DFT results

According to r2SCAN, rhombohedral BaPd6In12 (R-3m, no. 166) has a nearest neighbours (Pd–In) of 2.71 Å and a nearest neighbours (Ba–In) of 3.66 Å.
At the r2SCAN level, monoclinic MgTa5C6 (C2/m, no. 12) shows a mean Bader charge (Mg) of 1.71 e, a mean Bader charge (Ta) of 2.06 e and a mean Bader charge (C) of -2.00 e.
At the PBEsol level, tetragonal W2Mn3CoGa2 (I4mm, no. 107) shows a volume of 12.4 Å³/atom.
According to r2SCAN+SOC, monoclinic SrPbGeO5 (C2/c, no. 15) has a valence spin splitting of 0.00 meV, a valence spin splitting coefficient α of 0.00 eV Å, a conduction spin splitting of 0.00 meV and a conduction spin splitting coefficient α of 0.00 eV Å.
According to TM, trigonal NaPtO6I (P312, no. 149) (remark: doubtful) has an electron effective mass of 0.79 m_e.
According to r2SCAN+U+rVV10, TlSnVI6 (P312) has a sizes of spin moments (with spin-orbit coupling, V) of 2.56 μB.
According to HSE06, cubic ScIr2Ga (Fm-3m, no. 225) ((110)-plane biaxial strain: -1%) (remark: without LO-TO splitting) has a highest zone-center phonon of 311 cm-1.
According to r2SCAN, for the best-conducting or the mean polarisation, CrAlB (Cmcm) (remark: above a zero of ε1 at 0.45 eV that is too damped to count) has an energy of the lowest plasmon for the best-conducting or the mean polarisation of 22.04 eV.
At the PET-OMat-S (machine-learned potential) level, tetragonal Ni9ZnIn2 (P4/mmm, no. 123) shows a shear modulus (Hill average) of 59.96 GPa, a Young's modulus (Hill average) of 160.1 GPa, an elastic constant C11 of 207.7 GPa, an elastic constant C12 of 135.6 GPa, an elastic constant C13 of 142.1 GPa and an elastic constant C33 of 197.2 GPa.
According to r2SCAN, the 193Ir Mössbauer spectrum of Sc2Ir5InB2 (P4/mbm) has a mean isomer shift against Ir metal of -0.29 mm/s.
At the HSE06+SOC level, holes in CsK(ClO4)2 (R-3m) (remark: The holes are so heavy that they may hop rather than move in bands, which the calculation assumes) shows a Seebeck coefficient at 900 K (doping 1e+18 per cm³) of 916 μV/K, a Seebeck coefficient at 900 K (doping 1e+19 per cm³) of 718 μV/K, a Seebeck coefficient at 900 K (doping 1e+20 per cm³) of 519 μV/K and a Seebeck coefficient at 900 K (doping 1e+21 per cm³) of 320 μV/K.
According to r2SCAN, TaTi3C4 (Pm-3m) has a formation energy of -1.03 eV/atom.
At the HSE06 level, sulfur replacing phosphorus paired with an indium vacancy (SP–VIn) in zincblende indium phosphide (remark: S_P–v_In can rearrange into a lower defect) shows a net spin moment (charge -1) of 1 μB and a net spin moment (charge -2) of 0 μB.
According to r2SCAN with HSE06 band edges, nitrogen replacing sulfur (NS) in marcasite iron disulfide has a transition level above valence band (+1/0) of 0.65 eV, a transition level below conduction band (+1/0) of 1.58 eV, a transition level above valence band (0/-1) of 1.05 eV and a transition level below conduction band (0/-1) of 1.19 eV.
At the PBEsol level, Cd2Sn2As2BiSb (C2) shows a lowest optical phonon at the zone centre (negative if imaginary) of 29.48 cm⁻¹.
According to r2SCAN, tetragonal Sc3HfZn2 (P4/mmm, no. 123) has a shear modulus of 49.8 GPa, a Young's modulus of 124 GPa, a Poisson ratio of 0.25, a density of 6.11 g/cm³, a hydrostatic bulk modulus of 81.5 GPa and a universal anisotropy index of 1.3.
According to r2SCAN, Mg4TiIn5 (P4/mmm) has a calculated band gap of 0.00 eV.
At the r2SCAN level, orthorhombic PtAu6In (Amm2, no. 38) shows a mean Bader basin volume (Pt) of 18.5 Å³, a mean Bader basin volume (Au) of 17.9 Å³ and a mean Bader basin volume (In) of 14.6 Å³.
At the PBEsol level, tetragonal BAl3Sb4 (P-4m2, no. 115) (remark: doubtful: the gap is so narrow that the bands may be crossed or inverted) shows a calculated smallest direct gap of 0.140 eV.
At the r2SCAN level, rhombohedral NaMo6Se8 (R-3, no. 148) shows a mean Bader charge (Na) of 0.88 e, a mean Bader charge (Mo) of 0.87 e and a mean Bader charge (Se) of -0.76 e.
At the r2SCAN level, Pd2Cu2H (Cmce) shows a density of 10.20 g/cm³, a cohesive energy of 3.76 eV/atom and a states at Fermi level of 0.25 per eV per atom.
According to r2SCAN, α-tin monosulfide (Pnma, no. 62) has a Frohlich binding (hole) of 21 meV and a Frohlich binding (electron) of 15 meV.
At the r2SCAN level, monoclinic CaNb4Se8 (C2/m, no. 12) shows an electrons per atom (filled shells, Nb 4d) of 4.0, a band centre from the Fermi level (filled shells, Nb 4d) of -2.72 eV, an electrons per atom (filled shells, Se 4p) of 4.5 and a band centre from the Fermi level (filled shells, Se 4p) of -3.05 eV.
According to r2SCAN+rVV10, an Au(001) coating on VN(110) has a work of separation of 2.27 J/m², a work of adhesion (at most twice the metal's surface energy) of 2.27 J/m² and a spacing of 2.25 Å.
At the r2SCAN+rVV10 level, monoclinic NiBSe3 (C2/m, no. 12) shows a volume of 18.0 Å³/atom.
According to r2SCAN, the magnesium–vacancy pair moving on the titanium sublattice in anatase titanium dioxide (I41/amd, no. 141) (charge state -6) (remark: The guest and the vacancy have formal charges of one sign, so they may repel, and be kept together only by the definition) has a migration barrier (along [0 1 0]) of 2.08 eV, a top of the highest hop in which the guest moves of 1.94 eV and a upper bound on the migration barrier (in all three dimensions) of 2.38 eV.
At the revTPSS level, monoclinic MgHg2Te3 (Cc, no. 9) (remark: doubtful: it includes the strain energy of another functional's geometry) shows a formation energy of -0.36 eV/atom.
At the r2SCAN level, the (100) surface of orthorhombic KHg2AlTe4 (I222, no. 23) shows a surface energy of 0.11 J/m2.
At the r2SCAN level, NiCuZnGa (F-43m) shows a density of 8.76 g/cm³, an energy above competing phases of 55 meV/atom, a cohesive energy of 3.43 eV/atom and a states at Fermi level of 0.32 per eV per atom.
According to r2SCAN+rVV10, orthorhombic RbTl2CaCl5 (Immm, no. 71) has an electron mass (along a) of 1.3 m_e, an electron mass (along c) of 1.7 m_e and an electron mass (along b) of 1.7 m_e.
At the r2SCAN with HSE06 band edges level, a calcium vacancy (VCa) in orthorhombic calcium zirconate (remark: further charges may be stable) shows a zero phonon line (electron capture at charge +2) of 4.19 eV and a relaxation energy (electron capture at charge +2) of 3.69 eV.
According to r2SCAN+rVV10, the (210) surface of rocksalt strontium telluride (top layer SrTe, then SrTe) has a calculated gap at face of 2.08 eV.